Computed values

NaEuP2O7 (P21/c), 151Eu Mössbauer spectrum by r²SCAN -> δ(Eu) relative to EuF₃ 0.4 mm/s